| crystal | space group | theory | result |
|---|---|---|---|
| Bi3InTe6 | R3m, #160 | HSE06+D3 | volume of the conventional unit cell (hexagonal axes, Z = 3) 947.7 Å³; volume per atom 31.59 Å³ |
| Mg3WN4 | C2/m | r2SCAN | volume of the conventional unit cell (Z = 4) 386.0 Å³ |
| ScBiO2Te | I4mm | MACE-MPA-0 (machine-learned potential) | volume of the conventional unit cell 185.7 Å³; number of formula units Z 2 |
| CoCu | P3m1, #156 | MEAM (force field) | volume of the conventional unit cell (8 atoms) 92.36 Å³; volume per atom 11.54 Å³ |
| Tl3Hg2F7 | I4/mmm, #139 | r2SCAN | volume of the conventional unit cell (Z = 2) 462.2 Å³; volume per atom 19.26 Å³ |
| LiTaN2 | I-42d, #122 | SCAN | volume of the conventional unit cell (Z = 4) 208.1 Å³ |
| VRu2B | I-4, #82 | r2SCAN | volume of the conventional unit cell (Z = 8) 368.0 Å³ |
| Li3NiMnAlMo2O8 | C222, #21 | r2SCAN+U | volume of the conventional unit cell (Z = 2) 306.9 Å³; volume per atom 9.590 Å³ |
| In5Al3N8 | P3m1, #156 | PBEsol | volume of the conventional unit cell 216.9 Å³; number of formula units Z 1 |
| Y12Fe2Cu2Ag3 | Immm, #71 | r2SCAN | volume of the conventional unit cell 971.7 Å³; number of atoms in the cell 38 |
| Co2Pt4Ni3 | C2/m, #12 | r2SCAN | volume of the conventional unit cell 235.3 Å³; number of atoms in the cell 18 |
| Na2HCl | P4/mmm, #123 | PBEsol+D3 | volume of the conventional unit cell (4 atoms) 76.15 Å³ |
| MoAl | Pmma, #51 | r2SCAN | volume of the conventional unit cell 60.61 Å³; number of formula units Z 2 |
| Y3Th2CoC2 | Pmmm | r2SCAN | volume of the conventional unit cell 181.7 Å³; number of atoms in the cell 8 |
| Lu7BiO12 | C2/c, #15 | r2SCAN | volume of the conventional unit cell (80 atoms) 1142 Å³ |
| MgCN2 | R-3m, #166 | r2SCAN+rVV10 | volume of the conventional unit cell (hexagonal axes, 12 atoms) 129.0 Å³ |
| LaAu9Ga3 | C2/m, #12 | r2SCAN | volume of the conventional unit cell (Z = 2) 481.3 Å³ |
| NaCO3 | R-3c, #167 | HISS | volume of the conventional unit cell (hexagonal axes, Z = 6) 384.0 Å³ |
| CuPt-ordered GaAlAs2 | - | PBE | volume of the conventional unit cell (hexagonal axes, 12 atoms) 286.2 Å³; volume per atom 23.85 Å³ |
| TiSnO3 | Pnma | PBE | volume of the conventional unit cell (Z = 4) 279.8 Å³ |
| AgPCO | P21/m | rVV10 | volume of the conventional unit cell 157.9 Å³; number of formula units Z 2 |
| Sr2Zn2Al | Immm, #71 | PBEsol | volume of the conventional unit cell (10 atoms) 254.6 Å³; volume per atom 25.46 Å³ |
| ZnB4P4 | R-3m | r2SCAN | volume of the conventional unit cell (hexagonal axes, 27 atoms) 343.2 Å³; volume per atom 12.71 Å³ |
| C11H19NO6 | P2_1, #4 | r2SCAN+rVV10 | volume of the conventional unit cell (74 atoms) 612.7 Å³; volume per atom 8.280 Å³ |
| TiSi2O6 | C222, #21 | PBE | volume of the conventional unit cell (Z = 2) 287.7 Å³ |
| MoZnGa2Ge | C2/m, #12 | r2SCAN | volume of the conventional unit cell (10 atoms) 198.0 Å³ |
| Sr2Ag3AuZn4 | P-4m2 | r2SCAN | volume of the conventional unit cell (10 atoms) 216.1 Å³; volume per atom 21.61 Å³ |
| NbW6 | Fmmm, #69 | GFN1-xTB (tight binding) | volume of the conventional unit cell (28 atoms) 471.3 Å³; volume per atom 16.83 Å³ |
| Zn2SnSe2S2 | C2, #5 | PBEsol | volume of the conventional unit cell (Z = 2) 327.2 Å³ |
| Pb5O2F6 | Cm | PBE | volume of the conventional unit cell (Z = 2) 623.5 Å³ |
| Tl2ICl | Fm-3m, #225 | r2SCAN+rVV10 | volume of the conventional unit cell 515.2 Å³; number of formula units Z 4 |
| Sc3SbBi2 | P-3m1, #164 | r2SCAN | volume of the conventional unit cell 159.3 Å³; number of atoms in the cell 6 |